DFT results

r2SCAN predicts that Cr1 Ir6 Mo1 (P6̄m2, #187) has a net moment per formula unit of 1.35 μB.